Simulation summary

MgCuO2 (space group P3m1) | DFT (PBE) | volume of the unit cell: 95.76 Å³ | number of formula units Z: 2
Ba₂GaNbO₆ (space group Fm3̄m) | DFT (r2SCAN) | volume of the unit cell (40 atoms): 524.4 Å³ | volume per atom: 13.11 Å³
YZnSn₂ (space group P4/mmm) | DFT (r2SCAN) | volume of the unit cell (Z = 1): 92.56 Å³
BaMgAuAg (space group R3m) | DFT (r2SCAN) | volume of the unit cell (hexagonal axes): 332.6 Å³ | number of formula units Z: 3 | volume per atom: 27.71 Å³
Mg₂Al₂PbC₂ (space group P3̄m1) | r²SCAN+rVV10 | volume of the unit cell: 208.6 Å³ | number of formula units Z: 2
Ba2TbNbO6 (space group I4/m) | DFT (PBEsol) | volume of the unit cell: 297.9 Å³ | number of formula units Z: 2 | volume per atom: 14.90 Å³
NaLiTlSb (space group R3m) | AM05 (remark: doubtful: it relaxed to a cell whose proportions differ from the given one's by over 8%) | volume of the unit cell (hexagonal axes, 12 atoms): 337.8 Å³
Cs₂Pt₃S₄ (space group P6₃/mmc) | r²SCAN+rVV10 | volume of the unit cell (Z = 2): 500.0 Å³